DFT results

r2SCAN+rVV10 predicts that NiTaB [Cmcm] has a density of states within about 0.2 eV of the Fermi level of 0.322 states/eV per atom. r2SCAN+rVV10 gives NaPb2LaCl8 [P2/m] a calculated band gap of 3.97 eV.